DFT results

r2SCAN run on InNi4Zr [F-43m], neutral In monovacancy (VIn), In-rich regime finished: defect formation enthalpy ΔH_f = 1.49 eV
HSE06 with spin–orbit coupling run on BiCs3 [Fm-3m] finished: Seebeck coefficient at zero doping and T = 300 K = -549 μV K⁻¹, Seebeck coefficient at zero doping and T = 600 K = -284 μV K⁻¹, Seebeck coefficient at zero doping and T = 900 K = -210 μV K⁻¹
r2SCAN run on Ba2AgF6 [Cmce] finished: volume = 16.3 Å3/atom
r2SCAN run on Nd5Ce3N8 [R-3m] finished: volume = 16.8 Å3/atom
PBEsol run on LiLaSTe [R-3m], (10-10) biaxial strain, ε_∥ = +1.5%, ε_⊥ = 0 (remark: without LO-TO splitting) finished: highest Γ-point phonon frequency = 294 cm⁻¹
r2SCAN run on ZnCdSSe [Pmm2] finished: softest optical mode frequency at q = 0 (negative if unstable) = 61.86 cm⁻¹, average ε_∞ = 6.007, average lattice thermal conductivity at 300 K = 9.475 W/(m K), direction-averaged lattice contribution to the thermal conductivity at 300 K with every element isotopically pure = 9.746 W/(m K), polarization-averaged long-wavelength refractive index = 2.451
r2SCAN+U run on NH5VBP2O9 [P21/c] finished: C44 = 27.5 GPa, C55 = 38.3 GPa, C66 = 50.0 GPa, C15 = 25.1 GPa, C25 = 18.4 GPa, C35 = 25.2 GPa
r2SCAN run on Ni9BaP5 [P63/mmc], (10-10)-oriented surface, a half layer of Ba termination above 2 Ni finished: WF = 3.13 eV
r2SCAN run on Be2CaAs2 [P-3m1] finished: D_calc = 3.92 g cm⁻³, formation energy ΔE_cp relative to the most competing phases = -105 meV atom⁻¹, cohesive energy = 3.84 eV/atom
r2SCAN run on LaCsGe2O6 [C2/c] finished: hull distance = 45 meV atom⁻¹, cohesive energy = 5.30 eV/atom, D_calc = 5.12 g cm⁻³
r2SCAN+rVV10 run on film of cubic YPd3(100) on hexagonal NbAu2(11-20) finished: work of separation = 3.42 J/m^2, minimum interfacial distance = 2.58 angstrom, work function difference (YPd3 minus NbAu2) = -0.29 eV
r2SCAN+U run on Co3Li5O8 [P1] finished: m_e* (5° from [100]) = 39 m₀